- tetragonal Al$_{3}$MoZr$_{4}$ (P4/mmm): r2SCAN E$_{form}$ -0.3 eV/atom